Simulation summary

At the DFT-r2SCAN level, the (111) surface of LiAg14In [I4/mmm] (slab: large) shows an adsorption energy of H2O by r2SCAN of -0.65 eV, an adsorption energy of NH3 by r2SCAN of -0.78 eV and an adsorption energy of H2O less that of NH3 by r2SCAN of 0.126 eV.